At the r²SCAN level, RhFeV$_4$ [P4/mmm] shows a wavelength at the reflectance minimum of 400 nm and a reflectivity at the dip wavelength of 57 %. According to LDA, Ge$_2$Cd$_2$STe$_3$ [P4/mmm] (remark: doubtful: it includes the strain energy of another functional's geometry) has an E$_{form}$ of -0.2 eV/atom. At the r²SCAN level, InRh$_3$Y$_2$ [P$\bar{3}$m1] shows a CIE 1976 lightness of 73, a CIELAB a* of 6, a b* value of 6 and a CIELAB chroma C* of 8. According to r2SCAN+U, Co$_2$Bi$_2$O$_7$ [Fd$\bar{3}$m] has a magnetization of 0.19 T.